Calculated properties

Rh₂MnTa [P4/mmm] by HSE06 hybrid DFT (remark: doubtful: it relaxed to a cell whose proportions differ from the given one's by over 8%) -> cell volume V (4 atoms) 59.45 Å³, volume per atom 14.86 Å³
Co₃Pt [Pm-3m] by PET-OMat-S (machine-learned potential) -> unit cell volume 46.14 Å³, number of atoms in the cell 4
NaLiSeO4 [I-4] by PBEsol+D3 -> unit cell volume 207.5 Å³, number of atoms in the cell 14, volume per atom 14.82 Å³
ZrAgS₂ [R3m] by PET-OMat-S (machine-learned potential) -> unit cell volume (hexagonal axes, Z = 3) 234.7 Å³
Sn₃AlRu₄ [Im-3m] by r2SCAN meta-GGA -> cell volume V 250.6 Å³, number of atoms in the cell 16, volume per atom 15.66 Å³
MnCrTiC [P4/nmm] by r2SCAN meta-GGA -> unit cell volume (Z = 2) 96.00 Å³
SiAs₄Te₇ [P-3m1] by r²SCAN+rVV10 -> unit cell volume 328.6 Å³, number of atoms in the cell 12, volume per atom 27.38 Å³
Mg4Zn3O7 [R-3m] by MACE-MPA-0+D3(BJ) (machine-learned potential) -> unit cell volume (hexagonal axes) 403.9 Å³, number of atoms in the cell 42, volume per atom 9.616 Å³
Sn₂AlIn₂Mg [Ibam] by PET-MAD-S 1.6 (machine-learned potential) -> unit cell volume (24 atoms) 601.1 Å³
PtCdMgO₄ [Imma] by DFT (PBEsol) -> unit cell volume 338.9 Å³, number of atoms in the cell 28
ScAsSe2S [P21/m] by r²SCAN+rVV10 -> unit cell volume (Z = 2) 235.8 Å³
IrCoTi₂Ge₂ [Pmc2₁] by PET-OMat-S (machine-learned potential) -> cell volume V (12 atoms) 176.3 Å³, volume per atom 14.69 Å³
CrWS₂Se₂ [P3m1] by rev-vdW-DF2 -> conventional cell volume (6 atoms) 110.1 Å³
α-quartz germanium dioxide [P3₂21] by PW91 -> unit cell volume 125.9 Å³, number of atoms in the cell 9
CuWSi [Cmcm] by r2SCAN meta-GGA -> unit cell volume (Z = 8) 301.2 Å³, volume per atom 12.55 Å³
LiSbSeS [Cc] by r²SCAN+rVV10 -> unit cell volume 357.9 Å³, number of formula units Z 4
SnMgO [I4/mmm] by r²SCAN+rVV10 -> volume of the unit cell 205.6 Å³, number of formula units Z 4, volume per atom 17.13 Å³
Sn₄S₅Se₃ [P3m1] by BEEF-vdW (remark: doubtful: it relaxed to a cell whose proportions differ from the given one's by over 8%) -> volume of the conventional unit cell 325.1 Å³, number of formula units Z 1, volume per atom 27.09 Å³
dithorium oxide phosphate [Cmce] by r2SCAN meta-GGA -> unit cell volume 864.2 Å³, number of atoms in the cell 52
Pt₂PN₃ [P2₁] by r2SCAN meta-GGA -> unit cell volume (Z = 2) 132.0 Å³
Hf₅ZrC₆ [C2/m] by PET-MAD-S 1.6 (machine-learned potential) -> unit cell volume 302.6 Å³, number of atoms in the cell 24
pyrochlore neodymium zirconate by r²SCAN+rVV10 -> volume of the conventional unit cell 1219 Å³, number of atoms in the cell 88, volume per atom 13.85 Å³
Ga₃Rh₄MgCa₂ [P-4m2] by r2SCAN meta-GGA -> volume of the unit cell 183.3 Å³, number of formula units Z 1
TlBaO₆I [P312] by r²SCAN+rVV10 -> unit cell volume (9 atoms) 148.3 Å³, volume per atom 16.47 Å³
NiRuW₂ [P4/mmm] by PET-OMat-S (machine-learned potential) -> unit cell volume 56.66 Å³, number of formula units Z 1
Ni₂TaMg [P4/mmm] by DFT-LDA -> cell volume 56.62 Å³, number of atoms in the cell 4
ordered Cd₀.₅Zn₀.₅Te [R3m] by DFT (PBE) -> unit cell volume (hexagonal axes) 393.8 Å³, number of atoms in the cell 12
HgCd3O4 [Pmmm] by HSE12s -> unit-cell volume 105.2 Å³, number of formula units Z 1
Rb4AsI [C2/m] by SevenNet-0 (machine-learned potential) -> unit cell volume (Z = 2) 662.1 Å³
arsenic trisulfide [R-3m] by vdW-DF-cx -> conventional cell volume (hexagonal axes) 300.0 Å³, number of atoms in the cell 15, volume per atom 20.00 Å³
SnInF₅ [Immm] by r²SCAN+SOC -> unit cell volume 287.3 Å³, number of atoms in the cell 14, volume per atom 20.52 Å³
half-Heusler SnPtTi by HSE06 hybrid DFT -> cell volume 234.6 Å³, number of atoms in the cell 12